Computed values

With r²SCAN+rVV10, we obtain for K3SbSe3 (space group P213) a rms displacement along one axis at 0 K (K) of 0.067 Å, a rms displacement along one axis at 0 K (Sb) of 0.045 Å and a rms displacement along one axis at 0 K (Se) of 0.052 Å.
With r²SCAN+rVV10, we obtain for Sr4Bi2O (space group I4mm) a rms displacement along one axis at 0 K (Sr) of 0.046 Å, a rms displacement along one axis at 0 K (Bi) of 0.036 Å and a rms displacement along one axis at 0 K (O) of 0.074 Å.
Calculations on B-Ta2O5 (space group C2/c) with r²SCAN yield a rms displacement along one axis at 0 K (Ta) of 0.027 Å and a rms displacement along one axis at 0 K (O) of 0.054 Å.
Calculations on La3YV4O16 (space group C222) with r²SCAN yield a rms displacement along one axis at 0 K (La) of 0.033 Å, a rms displacement along one axis at 0 K (Y) of 0.037 Å, a rms displacement along one axis at 0 K (V) of 0.038 Å and a rms displacement along one axis at 0 K (O) of 0.063 Å.